Calculated properties

At the r2SCAN meta-GGA level, the La-Zn-Ga compound La3ZnGa (Cmcm) shows a convex hull distance ΔE_hull of 40 meV/atom, an E_coh of 3.61 eV atom⁻¹, a total DOS at the Fermi energy of 0.69 per eV per atom, a γ_bare of 8.15 mJ/(mol K²) and a density of 6.34 g/cc.
According to r2SCAN meta-GGA, amorphous Zr29Y27Cu22Ti22 (remark: a learned potential made the glass) has a vibrational entropy at room temperature of 4.69 k_B per atom and a zero point energy EZP of 25.2 meV/atom.